Computed values

| formula | space group | system | functional | result |
|---|---|---|---|---|
| CaYZn4 | No. 44 | wavelength: 633, thickness: 10 | r²SCAN | minimum ħω_p over polarizations 3.95 eV; principal plasma energy ratio ħω_p,mid/ħω_p,max 0.85; R at 633 nm 71 %; Q_LSP (−ε′/ε″) at 633 nm 0.94; lightness L* 83; color coordinate a* 5 |
| K3SnBi2 | Cmcm | wavelength: 1064, thickness: 10 | r²SCAN+rVV10 | minimum ħω_p over polarizations 0.76 eV; principal plasma energy ratio ħω_p,mid/ħω_p,max 0.97; transparency bandwidth above the lowest plasmon energy 0.00 eV; R at 1064 nm 67 %; Q_LSP (−ε′/ε″) at 1064 nm 3.62; lightness L* 86 |
| Y2HfN3 | No. 12 | - | r²SCAN | minimum ħω_p over polarizations 5.18 eV; principal plasma energy ratio ħω_p,mid/ħω_p,max 0.98; flat-surface solar absorptance 40 %; light transmittance τ_v of a layer of thickness 10 nm under daylight illumination 94 %; Q_LSP (−ε′/ε″) at 633 nm 1.73; R at 633 nm 60 % |
| Sc7Ti2TaN10 | C2/m | - | r²SCAN | minimum ħω_p over polarizations 4.35 eV; principal plasma energy ratio ħω_p,mid/ħω_p,max 0.96; flat-surface solar absorptance 48 %; light transmittance τ_v of a layer of thickness 200 nm under daylight illumination 4 %; Q_LSP (−ε′/ε″) at 555 nm 0.00; R at 555 nm 11 % |
| RbB4N4 | No. 187 | - | r²SCAN+rVV10 | minimum ħω_p over polarizations 1.49 eV; principal plasma energy ratio ħω_p,mid/ħω_p,max 1; flat-surface solar absorptance 61 %; light transmittance τ_v of a layer of thickness 10 nm under daylight illumination 92 %; Q_LSP (−ε′/ε″) at 1550 nm 4.90; R at 1550 nm 64 % |
| MnNb3S6 | No. 182 | - | r²SCAN | minimum ħω_p over polarizations 1.11 eV; principal plasma energy ratio ħω_p,mid/ħω_p,max 1; flat-surface solar absorptance 66 %; light transmittance τ_v of a layer of thickness 10 nm under daylight illumination 36 %; Q_LSP (−ε′/ε″) at 633 nm 0.00; R at 633 nm 38 % |
| Cu2In6O5Br5 | Pmmn | - | r²SCAN | minimum ħω_p over polarizations 0.31 eV; principal plasma energy ratio ħω_p,mid/ħω_p,max 0.98; flat-surface solar absorptance 71 %; Q_LSP (−ε′/ε″) at 555 nm 0.00; R at 555 nm 13 % |